Simulation summary

Crystal  Space group  measured  Theory  Result
CoNi2TeO6  R3, #146  -  HSE  maximum magnitude of the atomic-sphere moment μ(Co) 2.60 Bohr magnetons; maximum magnitude of the atomic-sphere moment μ(Ni) 1.71 Bohr magnetons
Ti2InCl8  C2/m, #12  -  HSE  maximum magnitude of the atomic-sphere moment μ(Ti) 0.45 Bohr magnetons
CaTi3O13P3  P2_1/m, #11  -  HSE  maximum magnitude of the atomic-sphere moment μ(Ti) 0.73 Bohr magnetons
PtPdBaO6  P312, #149  -  HSE  maximum magnitude of the atomic-sphere moment μ(Pt) 0.52 Bohr magnetons; maximum magnitude of the atomic-sphere moment μ(O) 0.19 Bohr magnetons
Co5Ba5O13Cl  C2/m, #12  Co5Ba5O13Cl (10H, P63/mmc): ordered moment 0.38 μB (for Co, central octahedral Co3+ site, approximate)  HSE  maximum magnitude of the atomic-sphere moment μ(Co) 3.01 Bohr magnetons; maximum magnitude of the atomic-sphere moment μ(O) 0.34 Bohr magnetons
Rb2VO8P2  Pnma, #62  -  HSE  maximum magnitude of the atomic-sphere moment μ(V) 0.70 Bohr magnetons
VCrIn2O6  R3, #146  -  HSE  maximum magnitude of the atomic-sphere moment μ(Cr) 2.49 Bohr magnetons; maximum magnitude of the atomic-sphere moment μ(V) 1.55 Bohr magnetons
Y2CeRb3O6  C2/m, #12  -  HSE  maximum magnitude of the atomic-sphere moment μ(Ce) 0.93 Bohr magnetons
TiZrCuSe4  Imma, #74  -  HSE  maximum magnitude of the atomic-sphere moment μ(Ti) 0.83 Bohr magnetons
Cr3O13P3  P2_1/m, #11  -  HSE  maximum magnitude of the atomic-sphere moment μ(Cr) 2.34 Bohr magnetons; maximum magnitude of the atomic-sphere moment μ(O) 0.20 Bohr magnetons
Cr3Na2Cl8  C2/m, #12  -  HSE  maximum magnitude of the atomic-sphere moment μ(Cr) 3.46 Bohr magnetons
InFeBa2O5  Cmc2_1, #36  -  HSE  maximum magnitude of the atomic-sphere moment μ(Fe) 3.71 Bohr magnetons; maximum magnitude of the atomic-sphere moment μ(O) 0.24 Bohr magnetons
FeMnBr6  C2/c, #15  -  HSE  maximum magnitude of the atomic-sphere moment μ(Fe) 4.02 Bohr magnetons; maximum magnitude of the atomic-sphere moment μ(Mn) 3.98 Bohr magnetons; maximum magnitude of the atomic-sphere moment μ(Br) 0.16 Bohr magnetons
Ag2CoAlF7  P-1  -  HSE  maximum magnitude of the atomic-sphere moment μ(Co) 2.66 Bohr magnetons
ZnNiO5As  Pnma, #62  -  HSE  maximum magnitude of the atomic-sphere moment μ(Ni) 1.00 Bohr magnetons; maximum magnitude of the atomic-sphere moment μ(O) 0.15 Bohr magnetons
MnCuO3F  Imma, #74  -  HSE  maximum magnitude of the atomic-sphere moment μ(Mn) 2.56 Bohr magnetons
GaCuLaSrO5  Cc, #9  -  HSE  maximum magnitude of the atomic-sphere moment μ(Cu) 0.68 Bohr magnetons
Pu2MnBa3O9  P-3m1, #164  -  HSE  maximum magnitude of the atomic-sphere moment μ(Mn) 4.04 Bohr magnetons; maximum magnitude of the atomic-sphere moment μ(Pu) 3.01 Bohr magnetons
AgPd2(PO4)2  Fddd  -  HSE  maximum magnitude of the atomic-sphere moment μ(Ag) 0.53 Bohr magnetons
BaMnS2O8  R-3, #148  -  HSE  maximum magnitude of the atomic-sphere moment μ(Mn) 4.33 Bohr magnetons
Ce6N5  C2/m, #12  -  HSE  maximum magnitude of the atomic-sphere moment μ(Ce) 0.93 Bohr magnetons
NbUPbO6  P-31c, #163  -  HSE  maximum magnitude of the atomic-sphere moment μ(U) 0.89 Bohr magnetons
PuUNa2Br8  P2/m, #10  -  HSE  maximum magnitude of the atomic-sphere moment μ(Pu) 4.79 Bohr magnetons; maximum magnitude of the atomic-sphere moment μ(U) 2.77 Bohr magnetons
IrNiLaGe2  I-4m2, #119  -  HSE  maximum magnitude of the atomic-sphere moment μ(Ni) 0.74 Bohr magnetons; maximum magnitude of the atomic-sphere moment μ(Ir) 0.12 Bohr magnetons